First-principles data

Bi2Fr2O5 (P1) / r2SCAN meta-GGA / distance to the convex hull 5 meV/atom / density 7.27 g/cc / formation enthalpy with spin-orbit coupling -1.195 eV per atom
MgCaSrSbAs (Cmc21) / r²SCAN+rVV10 / distance to the convex hull 0.0 meV/atom / cohesive energy (E_coh) 3.57 eV per atom / density 3.96 g/cc / formation enthalpy with spin-orbit coupling -1.204 eV per atom
Zn2S2O7 (P-1) / r2SCAN meta-GGA / distance to the convex hull 99 meV/atom / cohesive energy (E_coh) 4.05 eV per atom / density 3.73 g/cc
InScSeS (R3m) / r2SCAN meta-GGA / distance to the convex hull 78 meV/atom / cohesive energy (E_coh) 4.39 eV per atom / density 4.60 g/cc